r2SCAN run on Pr3Cu3Sb4 in #220 finished: energy separation between the two highest valence bands = 0.00 eV
r2SCAN+rVV10 run on NaGa2I3 in #139 finished: energy separation between the two highest valence bands = 0.18 eV
r2SCAN+rVV10 run on RbPaCl6 in #166 finished: energy separation between the two highest valence bands = 0.52 eV
r2SCAN+rVV10 run on Ba5P2O2 in Ima2 finished: energy separation between the two highest valence bands = 0.04 eV
r2SCAN+rVV10 run on Rb3Pm2TmTe6 in C2/m finished: energy separation between the two highest valence bands = 0.00 eV
r2SCAN run on Na2CaPbF6 in #146 finished: energy separation between the two highest valence bands = 1.57 eV
r2SCAN+rVV10 run on CsK2AgS2 in Pnnm finished: energy separation between the two highest valence bands = 0.00 eV
r2SCAN+rVV10 run on C15H11Cl2N3O2S in #2 finished: energy separation between the two highest valence bands = 0.27 eV
r2SCAN+rVV10 run on BaP in #61 finished: energy separation between the two highest valence bands = 0.07 eV
r2SCAN run on MoO2(TeO3) in #9 finished: energy separation between the two highest valence bands = 0.07 eV
r2SCAN run on ordered BeTe0.6Se0.4 in #119 finished: energy separation between the two highest valence bands = 0.00 eV
r2SCAN+rVV10 run on C12H15NO4S in #2 finished: energy separation between the two highest valence bands = 0.08 eV
r2SCAN+rVV10 run on Ca3SbAs in #59 finished: energy separation between the two highest valence bands = 0.25 eV
r2SCAN+rVV10 run on RbK2GaAs2 in Ibam finished: energy separation between the two highest valence bands = 0.03 eV
r2SCAN run on ordered Rb0.2K0.8H in #12 finished: energy separation between the two highest valence bands = 0.02 eV
r2SCAN+rVV10 run on PbBi2Se4 in #166 finished: energy separation between the two highest valence bands = 0.60 eV
r2SCAN run on MoO3 in #63 finished: energy separation between the two highest valence bands = 0.03 eV
r2SCAN run on Rb3CdZn2F9 in #164 finished: energy separation between the two highest valence bands = 0.00 eV
r2SCAN run on K2LiIrF6 in #225 finished: energy separation between the two highest valence bands = 0.00 eV
r2SCAN+rVV10 run on C10H9BrN4OS in #2 finished: energy separation between the two highest valence bands = 0.06 eV
r2SCAN+rVV10 run on BaMgBr4 in I41/a finished: energy separation between the two highest valence bands = 0.00 eV
r2SCAN run on SrMg2V2O8 in #110 finished: energy separation between the two highest valence bands = 0.00 eV
r2SCAN+rVV10 run on CsPrZnTe3 in #63 finished: energy separation between the two highest valence bands = 0.02 eV
r2SCAN run on RaSrCaMoO6 in #216 finished: energy separation between the two highest valence bands = 0.00 eV